LaInTe2 [Amm2]
functional: PBEsol
remark: doubtful: the gap is so narrow that the bands may be crossed or inverted
calculated band gap: 0.11 eV

Ru₄OsCrTa₆ [Immm], P = 1.5 GPa
functional: HSE06
calculated band gap: 0.00 eV